First-principles data

Al2 Ge8 Sc11 (I4/mmm) by DFT-r2SCAN → number of 4p electrons per germanium atom in filled states 3.3, E$_F$-referenced center of mass of the occupied Ge 4p partial DOS -2.60 eV
Al1 Cu1 Ti2 (P4/mmm) by DFT-r2SCAN → number of 3d electrons per titanium atom in filled states 3.0, E$_F$-referenced center of mass of the occupied Ti 3d partial DOS -1.58 eV, number of 3d electrons per copper atom in filled states 9.6, E$_F$-referenced center of mass of the occupied Cu 3d partial DOS -3.38 eV, number of 3p electrons per aluminum atom in filled states 2.5, E$_F$-referenced center of mass of the occupied Al 3p partial DOS -3.09 eV
Ag1 Co4 Hf1 (F$\bar{4}$3m) by DFT-r2SCAN → number of 5d electrons per hafnium atom in filled states 3.3, E$_F$-referenced center of mass of the occupied Hf 5d partial DOS -2.79 eV, number of 3d electrons per cobalt atom in filled states 7.8, E$_F$-referenced center of mass of the occupied Co 3d partial DOS -2.75 eV, number of 4d electrons per silver atom in filled states 9.7, E$_F$-referenced center of mass of the occupied Ag 4d partial DOS -5.40 eV
C20H15N3O2 (P-1) by r2SCAN+rVV10 → number of 2p electrons per carbon atom in filled states 2.7, centre of gravity of the occupied C 2p states with respect to the top of the valence band -5.42 eV, number of 1s electrons per hydrogen atom in filled states 0.7, centre of gravity of the occupied H 1s states with respect to the top of the valence band -6.33 eV, number of 2p electrons per oxygen atom in filled states 4.5, centre of gravity of the occupied O 2p states with respect to the top of the valence band -4.29 eV